Computed values

PET-OMat-S (machine-learned potential) gives ZnRu$_{2}$W in P4/mmm a lowest q = 0 optical phonon frequency ν$_{opt}$ (minus sign if imaginary) of 90.58 cm⁻¹.